MgCuO₂ (space group Cmme, #67) / MACE-MPA-0 (machine-learned potential) / cell volume: 156.9 Å³ / number of formula units Z: 4 / volume per atom: 9.806 Å³